DFT (PBEsol) predicts that Li2SrTiO4 (space group No. 121) has a unit cell volume (Z = 2) of 190.1 Å³.